Calculated properties

- ordered Mg0.6Hg0.4Se in I-4m2, #119: PET-MAD-S 1.6 (machine-learned potential) volume of the unit cell 554.3 Å³, number of atoms in the cell 20
- Al4GaP4Sb in R3m, #160: DFT (PBEsol) unit cell volume (hexagonal axes) 658.7 Å³, number of formula units Z 3, volume per atom 21.96 Å³
- HfSSe in R3m: DFT-LDA cell volume (hexagonal axes) 195.9 Å³, number of formula units Z 3
- AlTiY2 in P2_1/m, #11: r2SCAN meta-GGA volume of the unit cell (Z = 6) 595.2 Å³, volume per atom 24.80 Å³